Calculated properties

## PtMnSe3 [C2/m]
r²SCAN+rVV10 results
conventional cell volume (20 atoms): 430.2 Å³
volume per atom: 21.51 Å³

## AcH2 (actinium dihydride) [Fm-3m]
MACE-MPA-0 (machine-learned potential) results
volume of the unit cell: 203.3 Å³
number of atoms in the cell: 12
volume per atom: 16.94 Å³

## MnFe [Cmmm]
MACE-MPA-0 (machine-learned potential) results
volume of the unit cell (Z = 6): 128.2 Å³

## CsHBr2 [I4/mcm]
HSE06 results
unit-cell volume (16 atoms): 576.7 Å³

## Ge3C [P-3m1]
AM05 results
conventional cell volume (8 atoms): 138.8 Å³
volume per atom: 17.35 Å³

## Ga3InN4 [R3m]
PET-MAD-S 1.6 (machine-learned potential) results
conventional cell volume (hexagonal axes): 297.5 Å³
number of formula units Z: 3

## LaF3 (lanthanum trifluoride) [P63/m]
r2SCAN results
conventional cell volume (8 atoms): 131.9 Å³

## gamma-Si3N4 [Fd-3m]
LAK results
volume of the conventional unit cell (Z = 8): 463.8 Å³

## CSi3 [Pmma]
PBEsol results
volume of the unit cell (Z = 2): 121.0 Å³

## MgK2BrClI2 [Immm]
r2SCAN results
unit cell volume (14 atoms): 474.0 Å³

## VLiO2 [P4/mmm]
PBEsol results
remark: not the ground state
cell volume (4 atoms): 32.26 Å³

## Ga3InSb4 [Pm]
r²SCAN+SOC results
cell volume V (8 atoms): 243.2 Å³
volume per atom: 30.39 Å³

## AlScSb2 [P63mc]
r²SCAN+D3(BJ) results
unit-cell volume: 221.9 Å³
number of atoms in the cell: 8
volume per atom: 27.74 Å³

## W3Ge [Pm-3n]
N12 results
volume of the conventional unit cell: 121.2 Å³
number of atoms in the cell: 8

## Mo3WN4 [P-6m2]
PBE results
volume of the conventional unit cell (8 atoms): 81.35 Å³
volume per atom: 10.17 Å³

## α-lithium gallium oxide
PBEsol results
cell volume (hexagonal axes): 106.5 Å³
number of atoms in the cell: 12
volume per atom: 8.871 Å³

## CoTaZrSi2 [F222]
HSE06 results
remark: doubtful
conventional cell volume: 320.1 Å³
number of formula units Z: 4

## Y3NiO6 [Pbam]
r²SCAN+U results
cell volume: 273.0 Å³
number of atoms in the cell: 20

## Pd4ZnCuAl2 [Cmmm]
HSEsol results
volume of the unit cell (Z = 2): 216.3 Å³
volume per atom: 13.52 Å³

## Heusler SnAg2Li
r2SCAN results
volume of the conventional unit cell: 290.4 Å³
number of formula units Z: 4

## PbCuDy [P63mc]
HSE12 results
remark: doubtful: the cell isn't fully relaxed
unit cell volume (6 atoms): 135.2 Å³

## Cr [Im-3m]
r²SCAN0 results
cell volume: 29.18 Å³
number of atoms in the cell: 2

## In3P2Sb [I-4m2]
PBE results
volume of the unit cell (12 atoms): 353.9 Å³

## Hf2PNS [P3m1]
r²SCAN+rVV10 results
unit cell volume (Z = 16): 1332 Å³